First-principles data

At the r2SCAN+rVV10 level, AgCu2TaSe4 (P-42m) (at 300 K) shows a frequency below which heat is carried (50%) of 26 cm-1 and a frequency below which heat is carried (90%) of 49 cm-1.

According to r2SCAN meta-GGA, Ca2PtAlO6 (P21/c) (for T = 600 K) has a frequency below which heat is carried (50%) of 82 cm-1 and a frequency below which heat is carried (90%) of 182 cm-1.

At the r2SCAN meta-GGA level, LiSiBO4 (I-4) (at 300 K) shows a frequency below which heat is carried (50%) of 134 cm-1 and a frequency below which heat is carried (90%) of 265 cm-1.